DFT results

When hexagonal B4 La1 Zr1 [P6/mmm] is calculated with DFT (r2SCAN), the lowest optical phonon at the zone centre (negative if imaginary) is 145.1 cm⁻¹, the mean linear thermal expansion coefficient at 300 K is 5.679 10⁻⁶/K, the thermal expansion coefficient across the c axis at 300 K is 5.208 10⁻⁶/K, the thermal expansion coefficient along the c axis at 300 K is 6.622 10⁻⁶/K, the mean Grüneisen parameter at 300 K is 1.234 and the heat capacity at constant pressure at 300 K is 105.96 J/(mol K).

When YCrFe11 [Imm2] is calculated with DFT (r2SCAN), the energy above hull is 26 meV/atom, the cohesive energy is 4.51 eV/atom, the states at Fermi level is 0.45 per eV per atom, the unenhanced Sommerfeld coefficient is 13.7 mJ/(mol K²) and the density is 7.23 g/cm³.

When tetragonal Ba1 Pt2 Zn9 [I41/amd] is calculated with DFT (r2SCAN), the energy above hull is 0.0 meV/atom, the cohesive energy is 2.64 eV/atom, the states at Fermi level is 0.47 per eV per atom, the unenhanced Sommerfeld coefficient is 13.4 mJ/(mol K²), the density is 9.21 g/cm³ and the formation energy with spin-orbit coupling is -0.415 eV/atom.

When Zr3Ir2CuZnAl2 [Amm2] is calculated with DFT (r2SCAN), the energy above hull is 27 meV/atom, the cohesive energy is 5.64 eV/atom, the states at Fermi level is 0.43 per eV per atom, the unenhanced Sommerfeld coefficient is 9.00 mJ/(mol K²), the density is 9.17 g/cm³ and the formation energy with spin-orbit coupling is -0.765 eV/atom.

When ScHfIn [I4mm] is calculated with DFT (r2SCAN), the energy above hull is 72 meV/atom, the cohesive energy is 4.56 eV/atom, the states at Fermi level is 0.64 per eV per atom, the unenhanced Sommerfeld coefficient is 4.50 mJ/(mol K²), the density is 8.35 g/cm³ and the formation energy with spin-orbit coupling is -0.302 eV/atom.

When rhombohedral Ag1 P1 S2 [R-3] is calculated with DFT (r2SCAN), the vibrational entropy (50 K) is 22.4 J/(mol K), the vibrational entropy (100 K) is 52.8 J/(mol K), the vibrational entropy (200 K) is 100.4 J/(mol K), the vibrational entropy (298 K) is 134.0 J/(mol K), the vibrational entropy (600 K) is 199.6 J/(mol K) and the vibrational entropy (1000 K) is 249.6 J/(mol K).

When cubic Ir1 Mg1 Ru1 Sn1 [F-43m] is calculated with PBEsol+DMFT, the electronic heat capacity coefficient γ is 3.060 mJ/(mol K²).

When rhombohedral Bi1 Gd6 O12 [R-3] is calculated with DFT (r2SCAN), the vibrational entropy (50 K) is 34 J/(mol K), the vibrational entropy (100 K) is 122 J/(mol K), the vibrational entropy (200 K) is 302 J/(mol K), the vibrational entropy (298 K) is 448 J/(mol K), the vibrational entropy (600 K) is 747 J/(mol K) and the vibrational entropy (1000 K) is 982 J/(mol K).

We ran DFT (r2SCAN) on BaAu6Ge2 [P4/mmm] and found that its energy above hull is 51 meV/atom, its cohesive energy is 3.66 eV/atom, its states at Fermi level is 0.29 per eV per atom, its unenhanced Sommerfeld coefficient is 6.12 mJ/(mol K²), its density is 13.11 g/cm³ and its formation energy with spin-orbit coupling is -0.288 eV/atom.

We ran r²SCAN+rVV10 on monoclinic Hf1 Mn2 Se6 [C2/m] and found that its isochoric heat capacity (50 K) is 69.3 J/(mol K), its isochoric heat capacity (100 K) is 147.6 J/(mol K), its isochoric heat capacity (200 K) is 198.9 J/(mol K), its isochoric heat capacity (298 K) is 212.4 J/(mol K), its isochoric heat capacity (600 K) is 221.4 J/(mol K) and its isochoric heat capacity (1000 K) is 223.2 J/(mol K).

We ran DFT (r2SCAN) on La4Ni2Rh [Fdd2] and found that its energy above hull is 29 meV/atom, its cohesive energy is 4.74 eV/atom, its states at Fermi level is 0.94 per eV per atom, its unenhanced Sommerfeld coefficient is 15.61 mJ/(mol K²) and its density is 7.24 g/cm³.

When LaCe3O4Se3 [Amm2] is calculated with DFT (r2SCAN), the energy above hull is 44 meV/atom, the cohesive energy is 6.23 eV/atom, the states at Fermi level is 0.19 per eV per atom, the unenhanced Sommerfeld coefficient is 5.0 mJ/(mol K²) and the density is 6.31 g/cm³.

We ran DFT (r2SCAN) on hexagonal B1 Co4 Pr1 [P6/mmm] and found that its energy above hull is 94 meV/atom, its states at Fermi level is 0.52 per eV per atom, its unenhanced Sommerfeld coefficient is 7.32 mJ/(mol K²), its density is 8.31 g/cm³ and its net moment without 4f moments is 4.41 μB per formula unit.

We ran DFT (r2SCAN) on Pt-alloyed Cu4Al (Pt site fraction 8/16 on the Cu sublattice) (remark: it fails the test of stability) and found that its volume change on forming from the elements is 0.147 %, its heat of formation is -0.472 eV/atom and its energy above competing phases is 0.091 eV/atom.

We ran DFT (r2SCAN) on orthorhombic Al5 Ir1 Pd1 Sr1 [Imm2] and found that its energy above hull is 27 meV/atom, its cohesive energy is 4.57 eV/atom, its states at Fermi level is 0.40 per eV per atom, its unenhanced Sommerfeld coefficient is 7.60 mJ/(mol K²), its density is 5.72 g/cm³ and its formation energy with spin-orbit coupling is -0.694 eV/atom.

When cubic Ga2 O1 Ti6 [Fm-3m] is calculated with DFT-PBEsol, the lowest optical phonon at the zone centre (negative if imaginary) is 156.1 cm⁻¹, the mean linear thermal expansion coefficient at 300 K is 8.009 10⁻⁶/K, the mean Grüneisen parameter at 300 K is 1.407, the heat capacity at constant pressure at 300 K is 199.80 J/(mol K) and the entropy at 298.15 K is 226.26 J/(mol K).